DFT (r2SCAN) run on monoclinic Sr2Mg3Pd2 [C2/m, no. 12] finished: nearest neighbours (Mg–Pd) = 2.77 Å, nearest neighbours (Sr–Pd) = 3.16 Å